Calculated properties

Compound & Symmetry & System & Functional & Remark & Result \\
\hline
Cu2GaAlSe2S2 & C2 & interstitial H & r2SCAN with HSE06 band edges & - & number of unpaired electrons in the +1 charge state 0.00; number of unpaired electrons in the 0 charge state 1; number of unpaired electrons in the -1 charge state 0.00 \\
GeSeS & P2$_1$/c, no. 14 & S$_{\mathrm{i}}$ center & r2SCAN+rVV10 with HSE06 band edges & - & number of unpaired electrons in the +1 charge state 1; number of unpaired electrons in the 0 charge state 0.00 \\
3R-silver gallate & - & V$_{\mathrm{Ga}}$ center & r2SCAN with HSE06 band edges & - & number of unpaired electrons in the -2 charge state 1; number of unpaired electrons in the -3 charge state 0.00 \\
Rb2Mg5As4 & Cmcm & C on As's site, site 8g at 0.16 0.75 0.25 & r2SCAN+rVV10 with HSE06 band edges & further charges may be stable & number of unpaired electrons in the 0 charge state 1; number of unpaired electrons in the -1 charge state 0.00 \\
stannite CdCu$_2$SiTe$_4$ & I$\bar{4}$2m, no. 121 & P$_{\mathrm{Si}}$ center & r2SCAN+rVV10 with HSE06 band edges & - & number of unpaired electrons in the +1 charge state 0.00; number of unpaired electrons in the 0 charge state 1; number of unpaired electrons in the -1 charge state 0.00 \\
chalcopyrite zinc germanium diarsenide & - & Zn$_{\mathrm{Ge}}$ center & r2SCAN with HSE06 band edges & further charges may be stable & number of unpaired electrons in the 0 charge state 0.00; number of unpaired electrons in the -1 charge state 1; number of unpaired electrons in the -2 charge state 0.00 \\
HgMgSi$_2$P$_4$ & I$\bar{4}$, no. 82 & Si$_{\mathrm{Mg}}$ center & r2SCAN with HSE06 band edges & - & number of unpaired electrons in the +2 charge state 0.00; number of unpaired electrons in the +1 charge state 1; number of unpaired electrons in the 0 charge state 0.00 \\
ZnMg$_4$Se$_5$ & R3m, no. 160 & vanadium incorporated on the Mg sublattice, 3a position with (x, y, z) = (0, 0, 0.4) & r2SCAN+rVV10 with HSE06 band edges & - & number of unpaired electrons in the +2 charge state 1; number of unpaired electrons in the +1 charge state 2; number of unpaired electrons in the 0 charge state 3 \\